DFT results

Compound & Space group & Case & Method & Result \\
\hline
monoclinic La$_{4}$SnGe$_{3}$ & Cm, no. 8 & -2% biaxial strain in the (010) plane & DFT-HSE06 & calculated electronic band gap 0.0 eV \\
tetragonal BaZrN$_{2}$ & P4/nmm, no. 129 & Zr vacancy defect (VZr), in the growth that favours it most & r2SCAN with HSE06 band edges & charge-state +2 formation energy (E$_{F}$ at the VB maximum) 3.41 eV; charge-state +1 formation energy (E$_{F}$ at the VB maximum) 4.18 eV; charge-state 0 formation energy (E$_{F}$ at the VB maximum) 5.34 eV; charge-state -1 formation energy (E$_{F}$ at the VB maximum) 6.56 eV; charge-state -3 formation energy (E$_{F}$ at the VB maximum) 8.78 eV \\
Cr5Ga2C3 & R-3m & - & MACE-MPA-0 (machine-learned potential) & elastic constant C$_{44}$ 73.23 GPa; ν (Hill average) 0.297; v$_{L}$ (polycrystal) 6.617 km/s; shear sound speed (polycrystalline) 3.556 km/s; elastic-constant Debye temperature T$_{D}$ 537.7 K \\
tetragonal Ca$_{5}$Ge$_{3}$O & I4/mcm, no. 140 & - & DFT-r2SCAN & logarithmic derivative of the magnetic moment with respect to volume 0.59; bulk modulus (K) 41.3 GPa \\
orthorhombic FeRh$_{2}$Ir$_{2}$ & Immm, no. 71 & - & DFT-r2SCAN & electronic DOS at the Fermi energy 0.97 per eV per atom \\
monoclinic MoCrSb$_{4}$ & Cm, no. 8 & +2.4% biaxial strain in the (001) plane & DFT-PBEsol & cell volume per atom 21 Å3/atom \\
monoclinic RbSr$_{2}$NpO$_{6}$ & P2$_{1}$/c, no. 14 & - & r2SCAN + SOC & magnitude of the valence-band spin splitting 0.00 meV; valence-band spin-splitting strength α$_{v}$ 0.00 eV Å; spin splitting of the conduction band 0.00 meV; conduction band spin splitting parameter α$_{c}$ 0.00 eV Å \\
triclinic PoI$_{4}$ & P-1, no. 2 & S substituting for I (SI) (2-fold site), 1 in 24 & HLE16 & net magnetic moment of the simulation cell (spin only) 0.995 μ_B; maximum atom-resolved spin moment 0.431 μ_B \\
hexagonal ZrIrSn & P-62c, no. 190 & neutral Ir vacancy defect (VIr), site 2b at 0 0 0.25, Ir-rich & DFT-r2SCAN & formation energy 2.1 eV \\
tetragonal CS$_{2}$ & P4$_{2}$/mnm, no. 136 & at 0.5 GPa & HSE06+BSE & exciton binding energy (lowest direct state) 2.322 eV; first bright exciton energy E$_{X}$ 3.146 eV \\
monoclinic In$_{2}$V$_{2}$O$_{7}$ & C2/m, no. 12 & - & DFT-r2SCAN & ρ 5.03 g/cm³; decomposition energy ΔE$_{d}$ (compound minus competing phases) 16 meV atom⁻¹; cohesive energy of the solid 5.36 eV/atom \\
tetragonal YNiP$_{2}$ & I-4m2, no. 119 & - & DFT-r2SCAN & D(E) averaged from about 0.2 eV below to about 0.2 eV above E$_{F}$ 0.310 states/eV per atom; mean Fermi speed 6.214 10⁵ m/s \\